DFT results

- double perovskite LiBa2OsO6(111) surface, top layer BaO3, then Os and, on the other side, top layer Li, then BaO3: r²SCAN average surface energy 0.65 J m⁻², azimuthally averaged mean surface stress (tensile > 0) 0.4 N/m
- NiPd3Sn2 [Ibam]: r²SCAN (ρλ)_max (worst transport axis) 43.3 ×10⁻¹⁶ Ω m²
- fergusonite LuNbO4 [No. 15], +0.8% uniaxial strain along [100]: r²SCAN lowest optical-branch frequency at the BZ center (negative for an imaginary mode) 113.3 cm-1, average high-frequency dielectric constant 4.610, zero-frequency electronic refractive index (directional average) 2.147
- ordered Mg0.5Hg0.5Te [No. 122], electron carriers: r2SCAN+SOC peak thermoelectric power factor per relaxation time at 300 K 1.3 ×10¹⁰ W/(m K² s), peak thermoelectric power factor per relaxation time at 600 K 3.7 ×10¹⁰ W/(m K² s), peak thermoelectric power factor per relaxation time at 900 K 11 ×10¹⁰ W/(m K² s)
- La6IrO12 (lanthanum iridium oxide) [No. 148], (11-20)-oriented surface, top layer La, then O: r²SCAN atom-projected moment m of the Ir atoms closest to the surface 1.11 μ_B
- Ta4VCN4 [No. 156]: r²SCAN formation energy from the elements -1.11 eV/atom
- orthorhombic Pd3S(001) on a hexagonal AlN(11-20) substrate: r2SCAN+rVV10 closest atomic contact across the interface 2.12 angstrom
- spinel ZnIn2O4, interstitial O: HSE E(0/+1) - E_VBM 1.33 eV, E_CBM - E(0/+1) 1.62 eV
- intermetallic Rb3AuPb4 [No. 59]: r²SCAN 11 component of the elastic stiffness tensor in Voigt notation 24.5 GPa, 12 component of the elastic stiffness tensor in Voigt notation 8.2 GPa, 13 component of the elastic stiffness tensor in Voigt notation 8.2 GPa, 22 component of the elastic stiffness tensor in Voigt notation 18.6 GPa, 23 component of the elastic stiffness tensor in Voigt notation 6.2 GPa, 33 component of the elastic stiffness tensor in Voigt notation 49.3 GPa
- intermetallic VMo2 [No. 12]: r²SCAN spectral width of the hyperbolic regime 0.00 eV, average imaginary part of the interband relative permittivity (800–2500 nm) 47
- Al0.75In1.25O3 [No. 167], random-alloy phase: HSE calculated energy gap 3.57 eV
- BAl4Sb5 [No. 8]: HSE lowest optical-branch frequency at the BZ center (negative for an imaginary mode) 61.97 cm-1
- B33 ZrPd: DFT-LDA lowest optical-branch frequency at the BZ center (negative for an imaginary mode) 107.9 cm-1
- CaMnOSe [No. 36]: r²SCAN Néel temperature 197 K, mean-field critical temperature 576 K, paramagnetic Curie temperature θ_p -626 K, magnon band width 59 meV, maximum spin wave speed c_max 23 km/s
- Sr2Zn2O2TeSe [No. 156], electron carriers: HSE06+SOC thermopower S with 1e+18 carriers/cm³ at 900 K -470 uV/K, thermopower S with 1e+19 carriers/cm³ at 900 K -276 uV/K, thermopower S with 1e+20 carriers/cm³ at 900 K -106 uV/K
- SrBi2Nb2O9 [Cmc21]: r²SCAN pressure coefficient dω/dp of the highest optical phonon 6.3 cm-1/GPa, Grüneisen parameter of the highest-frequency mode 0.51, bulk modulus 71 GPa